1. InAlS3 (Cmc21), electrons: HSE06 + spin-orbit coupling Seebeck coefficient at 900 K (doping 1e+18 per cm³) -577 μV/K, Seebeck coefficient at 900 K (doping 1e+19 per cm³) -383 μV/K, Seebeck coefficient at 900 K (doping 1e+20 per cm³) -222 μV/K, Seebeck coefficient at 900 K (doping 1e+21 per cm³) -132 μV/K
2. ScMgCo (Cmcm): r²SCAN quadrupole coupling size (Mg) 6.34 MHz, highest NQR line (Mg) 1.89 MHz, field gradient Vzz (Co) -4.02 ×10²¹ V/m², field gradient's asymmetry (Co) 0.45, quadrupole coupling size (Co) 40.8 MHz, highest NQR line (Co) 8.56 MHz
3. CsAsCl6 (C2/c): r2SCAN + spin-orbit coupling valence spin splitting 0.00 meV, valence spin splitting coefficient α 0.00 eV Å, conduction spin splitting 0.00 meV, conduction spin splitting coefficient α 0.00 eV Å
4. Co2GaGe (Fm-3m): r²SCAN elastic constant (C11) 269 GPa, elastic constant (C12) 139 GPa, elastic constant (C44) 51.8 GPa
5. Sc6RuRh (I4/mmm): r²SCAN bulk modulus 79 GPa
6. Rb2SnCd2Te4 (C2/m): r2SCAN+SOC volume 36.9 Å³ per atom
7. CuAlCOCl4 (P-1): r2SCAN+rVV10 elastic constant (C44) 6.8 GPa, elastic constant (C55) 2.1 GPa, elastic constant (C66) 3.6 GPa, elastic constant (C14) -1.2 GPa, elastic constant (C15) 0.5 GPa, elastic constant (C16) -0.3 GPa
8. WFe3 (P4/mmm): r²SCAN site moments (W) -0.32 μB
9. Ba3In2Si3 (Cmcm): r²SCAN electrons per atom (filled shells, Ba 5p) 5.9, band centre from the Fermi level (filled shells, Ba 5p) -14.08 eV, electrons per atom (filled shells, In 5s) 1.2, band centre from the Fermi level (filled shells, In 5s) -6.13 eV, electrons per atom (filled shells, In 5p) 2.2, band centre from the Fermi level (filled shells, In 5p) -3.60 eV
10. BaNi2P2 (I4/mmm), spin-orbit: if heavy: linear response in r2SCAN electron-phonon coupling λ 0.65
11. SiO2(110) (I-42d) on Tb2O2Te(101) (I4/mmm): r2SCAN+rVV10 shortest distance across 1.62 Å
12. Hf4Fe2In5 (P2/m): r²SCAN volume 20.1 Å³ per atom